DFT results

crystal; space group; case; functional; remark; binding energy of a single interstitial Fe atom [eV]
Hg3BeSe4; #121; Fe interstitial defect (Fe_i); r2SCAN+rVV10; may include the filling of a band; -1.82